Simulation summary

crystal; symmetry; theory; volume of the unit cell (Z = 1) [Å³]; volume per atom [Å³]
Na₆OTe₂; #164; r²SCAN; 209.0; 23.22